DFT results

Within r²SCAN, MnGa2 (P4/mmm) is found to have a volume of the conventional unit cell (3 atoms) of 48.90 Å³ and a volume per atom of 16.30 Å³.
BAl₄As₄Sb (Imm2, orthorhombic) was studied in r²SCAN, where its volume of the conventional unit cell equals 443.8 Å³ and its number of formula units Z equals 2.
K₄Sc₁₄Se₂₁ (C2/m, monoclinic) was studied in LDA, where its volume of the conventional unit cell equals 1860 Å³ and its number of formula units Z equals 2.
Within r²SCAN, CuCo2O4 (P2/m) is found to have a volume of the conventional unit cell (7 atoms) of 76.37 Å³ and a volume per atom of 10.91 Å³.